{"formula": "Nb₅Ga₄", "sg": "P6₃/mcm", "xc": "r2SCAN", "ΔHf [eV atom⁻¹]": -0.42}
{"formula": "AcCoAsO₆", "sg": "C2", "xc": "r2SCAN+U", "ΔHf [eV atom⁻¹]": -2.06}
{"formula": "BaLa4Ag5", "sg": "P4/mmm", "xc": "r2SCAN", "ΔHf [eV atom⁻¹]": -0.25}
{"formula": "In₂TeS₅", "sg": "P-1", "xc": "HSE06+D3", "ΔHf [eV atom⁻¹]": -0.41}
{"formula": "B₆Se", "sg": "R-3m", "xc": "r2SCAN", "ΔHf [eV atom⁻¹]": -0.10}
{"formula": "K₂CuNbS₄", "sg": "Fddd", "xc": "revTPSS", "ΔHf [eV atom⁻¹]": -1.05}
{"formula": "Cu₂Ni₃S₄", "sg": "P321", "xc": "r2SCAN+rVV10", "ΔHf [eV atom⁻¹]": -0.37}
{"formula": "AgZn2In2", "sg": "P4/mbm", "xc": "r2SCAN", "ΔHf [eV atom⁻¹]": 0.07}
{"formula": "Bi2ScO4Cl", "sg": "P4/mmm", "xc": "r2SCAN", "ΔHf [eV atom⁻¹]": -2.13}
{"formula": "BaSr₇Mn₃Ti₅O₂₄", "sg": "Cm", "xc": "r2SCAN+U", "ΔHf [eV atom⁻¹]": -3.10}
{"formula": "CoCuSn₄", "sg": "C2/c", "xc": "r2SCAN", "ΔHf [eV atom⁻¹]": 0.14}
{"formula": "BaO₃", "sg": "P-42₁m", "xc": "HSE06", "ΔHf [eV atom⁻¹]": -1.28}